DFT results

compound	symmetry	system	theory	remark	E − E(R-3 ordering) [meV atom⁻¹]
CdLa2MnO6	R3	R3 order with 57% unlike pairs	r2SCAN+rVV10	doubtful: it includes the strain energy of another functional's geometry	73.26